DFT results

Au3Ag6In2, film with its surfaces parallel to the (001) planes, about 10 Å thick (on the ordered crystal's own axes), with Co for the outermost Ag | HSE (remark: doubtful) | work function Φ 4.14 eV
Fe5Co6Al (Immm), (011) surface, ending in half a plane of Fe over Co, Fe and Co | r²SCAN | work function Φ 4.04 eV
In3SbTe2 (Immm, orthorhombic), (001) surface plane, terminated by Te over In | r²SCAN+rVV10 | work function Φ 4.50 eV
Fe2Co2Al7 (C2/m, monoclinic), (010) surface plane, 3.7 Å film | PBEsol+SOC | work function Φ 4.21 eV
YB12 (Fm-3m, cubic), (110) surface plane, terminated by YB2 over 5 B | r²SCAN | work function Φ 3.42 eV; vs measured: YB12 (Fm-3m): work function 4.6 eV
SrAg2Sn2 (I4/mmm, tetragonal), (101) surface plane, terminated by a half-occupied layer of Sr over Ag | r²SCAN | work function Φ 3.28 eV
Y3Sc3NiTe2 (P-62m, hexagonal), (11-20) surface plane, terminated by Y over 2 Sc | r²SCAN | work function Φ 2.89 eV
ZrFe6Ge4 (R-3m, rhombohedral), (01-12) surface plane, terminated by Ge over 2 Fe | r²SCAN | work function Φ 4.65 eV
Zr2B2N (R-3m), (01-15) surface | r²SCAN | work function Φ 3.49 eV
AgAu5 (C2/m, monoclinic), (13-1) surface plane | r²SCAN | work function Φ 5.04 eV
CeCr2Si2C (P4/mmm), (100) surface, ending in CeCrC over CrSi2 | r²SCAN | work function Φ 3.16 eV
Mn5Ge (Cmmm, orthorhombic), (001) surface plane, terminated by 3 Mn over Mn2Ge | r²SCAN | work function Φ 4.45 eV
LiSrN (P4_2/mmc, tetragonal), (001) surface plane, terminated by a half-occupied layer of LiN over Sr | r²SCAN | work function Φ 2.23 eV
ZrRhGe (Pnma, orthorhombic), (101) surface plane, terminated by Ge over Zr | r²SCAN | work function Φ 3.74 eV
G-phase Nb6Co16Si7, (100) surface plane, terminated by a half-occupied layer of Si over Nb | r²SCAN | work function Φ 4.65 eV
LaYAg2Sn2 (P3m1), (0001) surface, ending in half a plane of La over Sn | r²SCAN | work function Φ 2.12 eV